DFT results

KNaTeBr6 (P312, no. 149) was studied in BLYP, where its computed widest gap near the Fermi level equals 2.631 eV and its computed gap between filled and empty levels equals 2.631 eV.

Within r2SCAN meta-GGA, Cd6Si6O17(OH)2 (P-1, no. 2) is found to have a mean Bader charge (Cd) of 1.39 e, a mean Bader charge (H) of 0.59 e, a mean Bader charge (Si) of 3.33 e and a mean Bader charge (O) of -1.55 e.